C$_{24}$H$_{22}$Cl$_2$CoN$_6$O$_2$ (No. 2)
functional: r2SCAN+rVV10
average Bader volume of Co: 10.0 Å³
average Bader volume of C: 9.8 Å³
average Bader volume of O: 18.5 Å³
average Bader volume of N: 13.3 Å³
average Bader volume of H: 5.7 Å³
average Bader volume of Cl: 29.0 Å³

Cu$_2$LaSn$_2$ (No. 129)
functional: DFT (r2SCAN)
average Bader volume of La: 23.5 Å³
average Bader volume of Cu: 16.9 Å³
average Bader volume of Sn: 25.0 Å³

Br$_6$MgMn (No. 162)
functional: r2SCAN+U+rVV10
average Bader volume of Mg: 5.7 Å³
average Bader volume of Mn: 9.7 Å³
average Bader volume of Br: 35.5 Å³

PdRh$_2$Sc$_3$Sn$_3$ (No. 189)
functional: DFT (r2SCAN)
average Bader volume of Sc: 11.2 Å³
average Bader volume of Rh: 24.0 Å³
average Bader volume of Pd: 20.3 Å³
average Bader volume of Sn: 22.5 Å³